DFT results

[r2SCAN meta-GGA] Li4SrN2 (I41/amd), T/K = 300: frequency below which heat is carried (50%) = 110 cm-1, frequency below which heat is carried (90%) = 373 cm-1
[r2SCAN meta-GGA] cobalt diphosphide (CoP2) (P21/c), T/K = 600: median free path (heat carriers) = 33 nm, median speed (heat carriers) = 4.3 km/s, median lifetime (heat carriers) = 8.6 ps